First-principles data

Cd7SeSTe5 (space group Cm) by r2SCAN meta-GGA → unit cell volume 915.6 Å³, number of atoms in the cell 28